{"formula": "Pt2Ni2GeSi", "sg": "No. 99", "xc": "DFT-PBEsol", "volume of the conventional unit cell [Å³]": 77.84, "number of formula units Z": 1, "volume per atom [Å³]": 12.97}
{"formula": "SrTiN2", "sg": "P4/nmm", "xc": "AM05", "volume of the conventional unit cell (8 atoms) [Å³]": 114.8}